Calculated properties

| Crystal | Space group | Functional | Result |
|---|---|---|---|
| lithium iron molybdenum oxide LiFeMo2O8 | P-1 | r2SCAN+U | stiffness coefficient c24 -7.0 GPa; stiffness coefficient c25 2.0 GPa; stiffness coefficient c26 -12.5 GPa; stiffness coefficient c34 6.3 GPa; stiffness coefficient c35 13.7 GPa; stiffness coefficient c36 -13.9 GPa |
| ordered Hf0.5Ti0.5RhBi | Pm | DFT (r2SCAN) | stiffness coefficient c46 -0.3 GPa |
| silver cobalt fluoride AgCoF6 | P-1 | r2SCAN+U+rVV10 | stiffness coefficient c44 28.9 GPa; stiffness coefficient c55 43.6 GPa; stiffness coefficient c66 24.8 GPa; stiffness coefficient c14 15.7 GPa; stiffness coefficient c15 -5.6 GPa; stiffness coefficient c16 6.3 GPa |
| AsP3 | Pm | r2SCAN+rVV10 | stiffness coefficient c44 6.3 GPa; stiffness coefficient c55 11.0 GPa; stiffness coefficient c66 48.9 GPa; stiffness coefficient c15 0.9 GPa; stiffness coefficient c25 3.9 GPa; stiffness coefficient c35 -1.9 GPa |
| Ni4Pt | I4/m | DFT (r2SCAN) | stiffness coefficient c11 333 GPa; stiffness coefficient c12 155 GPa; stiffness coefficient c13 183 GPa; stiffness coefficient c33 303 GPa; stiffness coefficient c44 125 GPa; stiffness coefficient c66 102 GPa |
| calcium palladium phosphide Ca3Pd2P4 | C2/m | DFT (r2SCAN) | stiffness coefficient c44 47.2 GPa; stiffness coefficient c55 64.0 GPa; stiffness coefficient c66 42.4 GPa; stiffness coefficient c15 -17.8 GPa; stiffness coefficient c25 -22.7 GPa; stiffness coefficient c35 -27.8 GPa |
| intermetallic Nd2Co3Al9 | Cmcm | DFT (r2SCAN) | stiffness coefficient c11 234 GPa; stiffness coefficient c12 76.6 GPa; stiffness coefficient c13 48.5 GPa; stiffness coefficient c22 225 GPa; stiffness coefficient c23 71.7 GPa; stiffness coefficient c33 183 GPa |
| nickel gallium selenide NiGa2Se4 | P1 | DFT (r2SCAN) | stiffness coefficient c45 -1.7 GPa; stiffness coefficient c46 2.0 GPa; stiffness coefficient c56 1.4 GPa |
| intermetallic Fe2RhIr6 | P-1 | DFT (r2SCAN) | stiffness coefficient c24 8.0 GPa; stiffness coefficient c25 -10.0 GPa; stiffness coefficient c26 -2.0 GPa; stiffness coefficient c34 8.7 GPa; stiffness coefficient c35 -1.9 GPa; stiffness coefficient c36 -5.6 GPa |
| jokokuite (MnSO4·5H2O) | - | r2SCAN+U+rVV10 | stiffness coefficient c44 12.8 GPa; stiffness coefficient c55 19.7 GPa; stiffness coefficient c66 17.4 GPa; stiffness coefficient c14 0.1 GPa; stiffness coefficient c15 -0.1 GPa; stiffness coefficient c16 2.2 GPa |
| copper cobalt aluminum selenide CuCo4AlSe8 | F-43m | DFT (r2SCAN) | stiffness coefficient c11 151 GPa; stiffness coefficient c12 70.9 GPa; stiffness coefficient c44 58.7 GPa |
| La2Ag3Au2 | C2/m | DFT (r2SCAN) | stiffness coefficient c46 -3.7 GPa |
| gadolinium titanate (Gd2Ti2O7) | Cmc21 | DFT (r2SCAN) | stiffness coefficient c44 33.3 GPa; stiffness coefficient c55 107 GPa; stiffness coefficient c66 68.0 GPa |
| Mn2GaS4 | Fd-3m | DFT (r2SCAN) | stiffness coefficient c11 111 GPa; stiffness coefficient c12 70.8 GPa; stiffness coefficient c44 46.1 GPa |
| lanthanum carbide LaC | C2/m | r2SCAN+rVV10 | stiffness coefficient c44 0.9 GPa; stiffness coefficient c55 12.1 GPa; stiffness coefficient c66 11.8 GPa; stiffness coefficient c15 -1.9 GPa; stiffness coefficient c25 -4.5 GPa; stiffness coefficient c35 -1.5 GPa |
| intermetallic Mn11Pd21 | P4/mmm | DFT (r2SCAN) | stiffness coefficient c11 200 GPa; stiffness coefficient c12 110 GPa; stiffness coefficient c13 138 GPa; stiffness coefficient c33 202 GPa; stiffness coefficient c44 94.3 GPa; stiffness coefficient c66 72.4 GPa |